DFT results

We ran r2SCAN + SOC on HfV₂F₈ (space group C2/m, monoclinic) and found that its orbital moment μ_L of V for b-axis magnetisation is -0.028 μB.
We ran r2SCAN + SOC on V₃Mo₃Al₂ (space group R32, rhombohedral) and found that its vanadium orbital moment m_orb for S ∥ c is -0.010 μB, its molybdenum orbital moment m_orb for S ∥ c is -0.001 μB, its orbital moment per V atom (M ∥ a) is -0.008 μB and its orbital moment per Mo atom (M ∥ a) is -0.003 μB.
When Na₃CoCr₃Se₈ (space group R3̄m, rhombohedral) is calculated with r2SCAN + SOC, the cobalt orbital moment m_orb for S ∥ c is -0.011 μB and the orbital moment per Co atom (M ∥ a) is -0.006 μB.
We ran r2SCAN + SOC on CoRu₄Ir₄ (space group I4/mmm, tetragonal) and found that its cobalt orbital moment m_orb for S ∥ c is 0.109 μB, its ruthenium orbital moment m_orb for S ∥ c is 0.004 μB and its orbital moment per Ru atom (M ∥ a) is 0.000 μB.
When LaCo2BC (space group Cmcm) is calculated with r2SCAN + SOC, the orbital moment μ_L of Co for b-axis magnetisation is 0.041 μB and the orbital moment per Co atom (M ∥ a) is 0.036 μB.
We ran r2SCAN + SOC on CrFe₂ (space group P3̄m1, trigonal) and found that its chromium orbital moment m_orb for S ∥ c is -0.022 μB and its orbital moment per Cr atom (M ∥ a) is -0.003 μB.
When LaY2Co6 (space group P6/mmm) is calculated with r2SCAN + SOC, the orbital moment per Co atom (M ∥ a) is 0.063 μB.
When Sc2FePt3Si4 (space group P-4m2) is calculated with r2SCAN + SOC, the orbital moment per Sc atom (M ∥ a) is -0.002 μB, the orbital moment per Fe atom (M ∥ a) is 0.081 μB and the orbital moment μ_L of Fe for b-axis magnetisation is 0.072 μB.
We ran r2SCAN + SOC on Ca2Cr2O7 (space group C2/m) and found that its orbital moment μ_L of Cr for b-axis magnetisation is -0.022 μB and its chromium orbital moment m_orb for the [0.34 0 1] spin direction is -0.022 μB.
When Zr₄Co (space group I4/m, tetragonal) is calculated with r2SCAN + SOC, the cobalt orbital moment m_orb for S ∥ c is 0.054 μB and the orbital moment per Co atom (M ∥ a) is 0.053 μB.
When CaCoGa₂ (space group Cmcm, orthorhombic) is calculated with r2SCAN + SOC, the orbital moment μ_L of Co for b-axis magnetisation is 0.054 μB.
We ran r2SCAN + SOC on KCrF₃ (space group P4/mmm, tetragonal) and found that its chromium orbital moment m_orb for S ∥ c is -0.036 μB.
We ran r2SCAN + SOC on CoRh2Pt (space group P4/mmm) and found that its orbital moment per Co atom (M ∥ a) is 0.074 μB.
When SrFeSn₃ (space group I4mm, tetragonal) is calculated with r2SCAN + SOC, the strontium orbital moment m_orb for S ∥ c is -0.002 μB and the orbital moment per Sr atom (M ∥ a) is -0.002 μB.
We ran r2SCAN + SOC on Sc2Co2In (space group Immm) and found that its orbital moment μ_L of Sc for b-axis magnetisation is 0.001 μB, its orbital moment μ_L of Co for b-axis magnetisation is 0.054 μB and its orbital moment per Co atom (M ∥ a) is 0.044 μB.
We ran r2SCAN + SOC on LaMnNiGe₂ (space group I4̄m2, tetragonal) and found that its nickel orbital moment m_orb for S ∥ c is 0.023 μB and its orbital moment per Ni atom (M ∥ a) is 0.023 μB.